First-principles data

At the DFT (PBEsol) level, CdBe₂S₂Se in Imm2 shows a unit-cell volume (12 atoms) of 214.6 Å³.